## amorphous Si₀.₇₃C₀.₂₇ (ρ = 2.321 g/cm³)
r²SCAN+rVV10 results
remark: a learned potential made the glass
Cahill minimum lattice thermal conductivity at room temperature: 1.2 W/m-K
Cahill minimum lattice thermal conductivity κ_min at high temperature: 1.5 W/m-K
longitudinal acoustic velocity: 8.05 km/s
transverse sound velocity vt: 5.01 km/s

## amorphous Ti45Nb40Sc10Zr5 oxide
r²SCAN+rVV10 results
remark: a learned potential made the glass
Cahill minimum lattice thermal conductivity at room temperature: 1.0 W/m-K
Cahill minimum lattice thermal conductivity κ_min at high temperature: 1.2 W/m-K
longitudinal acoustic velocity: 5.61 km/s
transverse sound velocity vt: 2.99 km/s

## amorphous Si₀.₈₉La₀.₁₁OxNy (N/(N+O) = 0.65)
r²SCAN+rVV10 results
remark: a learned potential made the glass
Cahill minimum lattice thermal conductivity at room temperature: 1.3 W/m-K
Cahill minimum lattice thermal conductivity κ_min at high temperature: 1.7 W/m-K
longitudinal acoustic velocity: 7.65 km/s
transverse sound velocity vt: 4.37 km/s

## amorphous Si36Al35Hf29 oxide
r²SCAN+rVV10 results
remark: a learned potential made the glass
Cahill minimum lattice thermal conductivity at room temperature: 1.0 W/m-K
Cahill minimum lattice thermal conductivity κ_min at high temperature: 1.2 W/m-K
longitudinal acoustic velocity: 5.48 km/s
transverse sound velocity vt: 3.05 km/s

## amorphous Al40Hf31Nb29 oxide
r²SCAN+rVV10 results
remark: a learned potential made the glass
Cahill minimum lattice thermal conductivity at room temperature: 1.0 W/m-K
Cahill minimum lattice thermal conductivity κ_min at high temperature: 1.2 W/m-K
longitudinal acoustic velocity: 5.44 km/s
transverse sound velocity vt: 2.88 km/s

## amorphous Si₀.₃₂B₀.₁C₀.₅₈ (ρ = 2.629 g/cm³)
r²SCAN+rVV10 results
remark: a learned potential made the glass
Cahill minimum lattice thermal conductivity at room temperature: 1.6 W/m-K
Cahill minimum lattice thermal conductivity κ_min at high temperature: 2.7 W/m-K
longitudinal acoustic velocity: 10.6 km/s
transverse sound velocity vt: 6.46 km/s

## amorphous Si66Ba34 oxide
r²SCAN+rVV10 results
remark: a learned potential made the glass
Cahill minimum lattice thermal conductivity at room temperature: 0.77 W/m-K
Cahill minimum lattice thermal conductivity κ_min at high temperature: 0.83 W/m-K
longitudinal acoustic velocity: 4.46 km/s
transverse sound velocity vt: 2.44 km/s

## amorphous As45Se35S20
r²SCAN+rVV10 results
remark: a learned potential made the glass; its conductivities tend to be high
Cahill minimum lattice thermal conductivity at room temperature: 0.28 W/m-K
Cahill minimum lattice thermal conductivity κ_min at high temperature: 0.29 W/m-K
longitudinal acoustic velocity: 2.31 km/s
transverse sound velocity vt: 1.24 km/s

## amorphous Hf₀.₇₇Si₀.₁₅Zr₀.₀₈OxNy (N/(N+O) = 0.22)
r²SCAN+rVV10 results
remark: a learned potential made the glass
Cahill minimum lattice thermal conductivity at room temperature: 0.88 W/m-K
Cahill minimum lattice thermal conductivity κ_min at high temperature: 0.96 W/m-K
longitudinal acoustic velocity: 4.64 km/s
transverse sound velocity vt: 2.45 km/s

## amorphous B₂₆C₄₈N₂₆ (ρ = 2.574 g/cm³)
r²SCAN+rVV10 results
remark: a learned potential made the glass
Cahill minimum lattice thermal conductivity at room temperature: 1.9 W/m-K
Cahill minimum lattice thermal conductivity κ_min at high temperature: 3.6 W/m-K
longitudinal acoustic velocity: 12.0 km/s
transverse sound velocity vt: 6.94 km/s

## amorphous Hf₀.₃Zr₀.₂₅Ti₀.₂₃Al₀.₂₂O₁.₈₉
r²SCAN+rVV10 results
remark: a learned potential made the glass
Cahill minimum lattice thermal conductivity at room temperature: 1.1 W/m-K
Cahill minimum lattice thermal conductivity κ_min at high temperature: 1.2 W/m-K
longitudinal acoustic velocity: 5.63 km/s
transverse sound velocity vt: 2.91 km/s

## amorphous Al₀.₆₈Hf₀.₁₉Si₀.₁₃O₁.₆₆
r²SCAN+rVV10 results
remark: a learned potential made the glass
Cahill minimum lattice thermal conductivity at room temperature: 1.2 W/m-K
Cahill minimum lattice thermal conductivity κ_min at high temperature: 1.4 W/m-K
longitudinal acoustic velocity: 6.17 km/s
transverse sound velocity vt: 3.42 km/s

## amorphous Ta₀.₇₃La₀.₂₇O₂.₂₃
r²SCAN+rVV10 results
remark: a learned potential made the glass
Cahill minimum lattice thermal conductivity at room temperature: 0.71 W/m-K
Cahill minimum lattice thermal conductivity κ_min at high temperature: 0.75 W/m-K
longitudinal acoustic velocity: 3.89 km/s
transverse sound velocity vt: 2.09 km/s

## amorphous Al₀.₇₈La₀.₁₂Sr₀.₁O₁.₄₅
r²SCAN+rVV10 results
remark: a learned potential made the glass
Cahill minimum lattice thermal conductivity at room temperature: 1.2 W/m-K
Cahill minimum lattice thermal conductivity κ_min at high temperature: 1.4 W/m-K
longitudinal acoustic velocity: 6.43 km/s
transverse sound velocity vt: 3.45 km/s

## amorphous W₀.₄Pb₀.₂₂Te₀.₃₈O₂.₁₈
r²SCAN+rVV10 results
remark: a learned potential made the glass
Cahill minimum lattice thermal conductivity at room temperature: 0.49 W/m-K
Cahill minimum lattice thermal conductivity κ_min at high temperature: 0.51 W/m-K
longitudinal acoustic velocity: 2.76 km/s
transverse sound velocity vt: 1.54 km/s

## amorphous Ta58Si19Ti16Hf7 oxide
r²SCAN+rVV10 results
remark: a learned potential made the glass
Cahill minimum lattice thermal conductivity at room temperature: 0.83 W/m-K
Cahill minimum lattice thermal conductivity κ_min at high temperature: 0.90 W/m-K
longitudinal acoustic velocity: 4.31 km/s
transverse sound velocity vt: 2.46 km/s